DFT results

* lithium ditungstate [P-1, triclinic], substitutional Zn impurity at the Li site (Zn_Li), Wyckoff position 2i (0.14, 0.5, 0.77): r²SCAN with HSE06 band edges (remark: further charges may be stable) ZPL for capture of a valence-band hole (initial charge state 0) 3.67 eV, structural relaxation energy after a defect of charge 0 captures a hole 1.04 eV, mean phonon energy ħω for hole capture at q = 0 77 meV, Huang–Rhys factor (lower bound) for hole capture in the 0 charge state 13.5, classical barrier height Eb for nonradiative h⁺ capture at q = 0 1.65 eV, PL band maximum ħω_max for radiative capture of a VBM hole in charge state 0 2.63 eV